r2SCAN+U predicts that NiPt<sub>2</sub>O<sub>6</sub> [P-31m] (at 300 K) (remark: metallic, and in good metals electrons carry most of the heat; the lattice part leaves out scattering by electrons, so may be too high) has an a-axis phonon thermal conductivity κ<sub>ph</sub> of 26 W/m-K, a LTC along the b-axis of 26 W/m-K and a c-axis phonon thermal conductivity k<sub>ph</sub> of 11 W/m-K. r2SCAN meta-GGA predicts that TaMo<sub>7</sub>F<sub>48</sub> [I4/m] has an atomic volume of 16.2 Å³/atom. HSE06 hybrid DFT predicts that BSiPN<sub>4</sub> [R3] has a theoretical min. direct gap of 6.118 eV and a m<sub>h</sub>* (harmonic average over directions) of 1.122 m₀. r2SCAN meta-GGA gives TaVSi<sub>2</sub>AsP [P4mm] a DOS near E<sub>F</sub> (about ±0.4 eV) of 0.238 states/eV per atom and an enthalpy of mixing ΔH<sub>mix</sub> from the P4mm end members TaVSi<sub>2</sub>As<sub>2</sub> and TaVSi<sub>2</sub>P<sub>2</sub> of 28.16 meV/atom. r2SCAN+rVV10 gives Se(10-10) [P3<sub>1</sub>21] covered by AgAuF<sub>4</sub>(101) [I4/mcm] an interfacial work of separation of 0.29 J/m², a shortest distance across the interface of 2.56 Å and a dipole potential step across the interface of 1.60 eV. HSE06 + SOC gives conduction-band electrons in SrGaNbO<sub>5</sub> [C2/c] a (S²σ/τ)_max at T = 300 K subject to abs(S) ≥ 100 μV/K of 8.7 ×10¹⁰ W/(m K² s). r2SCAN meta-GGA gives the (112) surface of NdRhIn2 [Cmcm] an electron work function of 3.94 eV. r2SCAN+rVV10 gives Ge<sub>2</sub>SbSe<sub>3</sub> [P2<sub>1</sub>/m] an elastic modulus c<sub>11</sub> of 31.3 GPa, an elastic modulus c<sub>12</sub> of 15.2 GPa, an elastic modulus c<sub>13</sub> of 16.5 GPa, an elastic modulus c<sub>22</sub> of 98.1 GPa, an elastic modulus c<sub>23</sub> of 18.8 GPa and an elastic modulus c<sub>33</sub> of 27.6 GPa.